Simulation summary

According to r2SCAN, Ta4W [I4/m] has a plasma frequency of 6.48 eV, a rms Fermi velocity of 5.30 ×10⁵ m/s, a resistivity times mean free path of 6.47 ×10⁻¹⁶ Ω m², a lowest plasma frequency of 5.94 eV, a highest plasma frequency of 7.44 eV and a resistivity times mean free path along best axis of 4.81 ×10⁻¹⁶ Ω m². According to r2SCAN+rVV10, tetragonal Au₂InTe₄ [I4₁/amd] has a plasma frequency of 3.14 eV, a rms Fermi velocity of 5.92 ×10⁵ m/s, a resistivity times mean free path of 30.1 ×10⁻¹⁶ Ω m², a lowest plasma frequency of 1.28 eV, a highest plasma frequency of 3.73 eV and a resistivity times mean free path along best axis of 21.0 ×10⁻¹⁶ Ω m². At the r2SCAN level, monoclinic Al₂Au₁₂Zn₅ [C2/m] shows a plasma frequency of 5.49 eV, a rms Fermi velocity of 9.00 ×10⁵ m/s, a resistivity times mean free path of 15.5 ×10⁻¹⁶ Ω m², a lowest plasma frequency of 5.33 eV, a highest plasma frequency of 5.63 eV and a resistivity times mean free path along best axis of 15.0 ×10⁻¹⁶ Ω m². According to r2SCAN, cubic CoCrGaMn [F4̄3m] has a plasma frequency of 4.31 eV, a rms Fermi velocity of 5.09 ×10⁵ m/s, a resistivity times mean free path of 13.9 ×10⁻¹⁶ Ω m² and a spin polarisation of current of 83 %. At the r2SCAN level, orthorhombic AlHf₂Si₃ [Amm2] shows a plasma frequency of 3.67 eV, a rms Fermi velocity of 5.93 ×10⁵ m/s, a resistivity times mean free path of 23.6 ×10⁻¹⁶ Ω m², a lowest plasma frequency of 2.79 eV, a highest plasma frequency of 4.75 eV and a resistivity times mean free path along best axis of 15.7 ×10⁻¹⁶ Ω m². According to r2SCAN, orthorhombic AsBiNi [Pmn2₁] has a plasma frequency of 4.98 eV, a rms Fermi velocity of 6.36 ×10⁵ m/s, a resistivity times mean free path of 13.3 ×10⁻¹⁶ Ω m², a lowest plasma frequency of 4.60 eV, a highest plasma frequency of 5.45 eV and a resistivity times mean free path along best axis of 11.3 ×10⁻¹⁶ Ω m². According to r2SCAN, tetragonal CuLaMnP₂ [I4̄m2] has a plasma frequency of 1.88 eV, a rms Fermi velocity of 3.59 ×10⁵ m/s, a resistivity times mean free path of 53.1 ×10⁻¹⁶ Ω m², a lowest plasma frequency of 1.85 eV, a highest plasma frequency of 1.94 eV and a resistivity times mean free path along best axis of 49.5 ×10⁻¹⁶ Ω m². According to r2SCAN, orthorhombic Al₄Au₃Ca₂Si₂ [Cmmm] has a plasma frequency of 5.20 eV, a rms Fermi velocity of 7.92 ×10⁵ m/s, a resistivity times mean free path of 14.9 ×10⁻¹⁶ Ω m², a lowest plasma frequency of 3.59 eV, a highest plasma frequency of 6.21 eV and a resistivity times mean free path along best axis of 10.7 ×10⁻¹⁶ Ω m². At the r2SCAN level, orthorhombic MoTaW₁₄ [Cmmm] shows a plasma frequency of 6.75 eV, a rms Fermi velocity of 8.94 ×10⁵ m/s, a resistivity times mean free path of 10.3 ×10⁻¹⁶ Ω m², a lowest plasma frequency of 6.70 eV, a highest plasma frequency of 6.81 eV and a resistivity times mean free path along best axis of 10.1 ×10⁻¹⁶ Ω m². At the r2SCAN level, LaY2Ni3In3 [Amm2] shows a plasma frequency of 3.22 eV, a rms Fermi velocity of 3.39 ×10⁵ m/s, a resistivity times mean free path of 18.6 ×10⁻¹⁶ Ω m², a lowest plasma frequency of 2.47 eV, a highest plasma frequency of 4.06 eV and a resistivity times mean free path along best axis of 12.1 ×10⁻¹⁶ Ω m². According to r2SCAN, monoclinic NiPd₆Sb [C2/m] has a plasma frequency of 4.08 eV, a rms Fermi velocity of 4.88 ×10⁵ m/s, a resistivity times mean free path of 16.1 ×10⁻¹⁶ Ω m², a lowest plasma frequency of 3.67 eV, a highest plasma frequency of 4.72 eV and a resistivity times mean free path along best axis of 12.5 ×10⁻¹⁶ Ω m². At the r2SCAN level, orthorhombic IrRh₅Sc₂ [Pbam] shows a plasma frequency of 4.75 eV, a rms Fermi velocity of 3.78 ×10⁵ m/s, a resistivity times mean free path of 9.20 ×10⁻¹⁶ Ω m², a lowest plasma frequency of 4.66 eV, a highest plasma frequency of 4.88 eV and a resistivity times mean free path along best axis of 8.68 ×10⁻¹⁶ Ω m².